wurtz-stannite Cu2CdSnS4, point defect Cu_Sn, in the growth that favours it most
functional: r2SCAN with HSE06 band edges
formation energy with Fermi level in mid gap: 1.38 eV

CdZn4Se5 (I-4m2), Dy on Cd's site, in the growth that favours it most
functional: r2SCAN with HSE06 band edges
formation energy with Fermi level in mid gap: 0.75 eV

Ca2ZrTiSi2O10 (P-1, no. 2), point defect V_Si, in the growth that favours it most
functional: r2SCAN with HSE06 band edges
remark: further charges may be stable
formation energy with Fermi level in mid gap: 4.78 eV

hexagonal RbMgF3 (P63/mmc), interstitial Mg, in the growth that favours it most
functional: r2SCAN with HSE06 band edges
remark: further charges may be stable
formation energy with Fermi level in mid gap: 0.40 eV

Rb2CuTaSe4 (Fddd, no. 70), point defect Mg_Cu, in the growth that favours it most
functional: r2SCAN+rVV10 with HSE06 band edges
formation energy with Fermi level in mid gap: 1.24 eV

Y2MgSe4 (Fd-3m), Y on Mg's site, in the growth that favours it most
functional: r2SCAN+rVV10 with HSE06 band edges
formation energy with Fermi level in mid gap: -0.25 eV

CsTmZnSe3 (Cmcm, no. 63), point defect Ni_Zn, in the growth that favours it most
functional: r2SCAN+rVV10 with HSE06 band edges
formation energy with Fermi level in mid gap: 0.17 eV

MgBeSn2As4 (I-4, no. 82), point defect Sb_Sn, site 2b at 0 0 0.5, in the growth that favours it most
functional: r2SCAN+rVV10 with HSE06 band edges
formation energy with Fermi level in mid gap: 0.70 eV

Ruddlesden-Popper Sr2TiO4, point defect V_Ti, in the growth that favours it most
functional: r2SCAN with HSE06 band edges
formation energy with Fermi level in mid gap: 3.51 eV

BaSr2As2 (P-3m1, no. 164), point defect Ho_Sr, in the growth that favours it most
functional: r2SCAN+rVV10 with HSE06 band edges
formation energy with Fermi level in mid gap: 0.28 eV

beta-GaTe, point defect N_Te, in the growth that favours it most
functional: r2SCAN+rVV10 with HSE06 band edges
formation energy with Fermi level in mid gap: 1.88 eV

rhombohedral BaBiO3 (R-3), Cl on O's site, in the growth that favours it most
functional: r2SCAN with HSE06 band edges
remark: further charges may be stable
formation energy with Fermi level in mid gap: 2.47 eV

alpha-SrSiO3 (C2/c), interstitial Sr, in the growth that favours it most
functional: r2SCAN with HSE06 band edges
remark: further charges may be stable
formation energy with Fermi level in mid gap: 0.04 eV

Rb3Tl2I5 (C2/m, no. 12), point defect Ba_Rb, site 4i at 0.2 0 0.8, in the growth that favours it most
functional: r2SCAN+rVV10 with HSE06 band edges
remark: further charges may be stable
formation energy with Fermi level in mid gap: 0.19 eV

KNbS2 (P6_3/mmc, no. 194), point defect F_S, in the growth that favours it most
functional: r2SCAN with HSE06 band edges
formation energy with Fermi level in mid gap: 2.45 eV

zinc-blende InSb (F-43m), interstitial In, in the growth that favours it most
functional: r2SCAN+rVV10 with HSE06 band edges
formation energy with Fermi level in mid gap: 1.25 eV

In2AsP (P-4m2, no. 115), point defect C_P, in the growth that favours it most
functional: r2SCAN+rVV10 with HSE06 band edges
formation energy with Fermi level in mid gap: 2.55 eV

IrP2 (P2_1/c, no. 14), point defect Ge_P, site 4e at 0.34 0.62 0.13, in the growth that favours it most
functional: r2SCAN with HSE06 band edges
formation energy with Fermi level in mid gap: 0.42 eV

Au2O3 (Fdd2, no. 43), point defect V_O, site 8a at 0 0 0.06, in equilibrium with the phases into which the crystal would decompose
functional: r2SCAN with HSE06 band edges
formation energy with Fermi level in mid gap: 0.61 eV

diamond cubic Si (Fd-3m), interstitial Zn, in the growth that favours it most
functional: r2SCAN with HSE06 band edges
remark: further charges may be stable
formation energy with Fermi level in mid gap: 2.43 eV

AgCuGa2Se4 (I-4, no. 82), point defect Ni_Cu, in the growth that favours it most
functional: r2SCAN with HSE06 band edges
formation energy with Fermi level in mid gap: 0.44 eV

orthorhombic CsAgCl2, point defect S_Cl, site 4c at 0 0.72 0.25, in the growth that favours it most
functional: r2SCAN+rVV10 with HSE06 band edges
remark: further charges may be stable
formation energy with Fermi level in mid gap: 0.36 eV

In2AlAs3 (I-4m2), interstitial As, in the growth that favours it most
functional: r2SCAN+rVV10 with HSE06 band edges
formation energy with Fermi level in mid gap: 2.82 eV

MgZn2N2 (P-3m1), C on N's site, in equilibrium with the phases into which the crystal would decompose
functional: r2SCAN with HSE06 band edges
remark: further charges may be stable
formation energy with Fermi level in mid gap: 4.16 eV